With r2SCAN, we obtain for KErO2 [R-3m] a bulk elastic modulus of 94 GPa.
With r2SCAN, we obtain for Pt2B [P63/mmc] a volume per atom of 13 A^3/atom.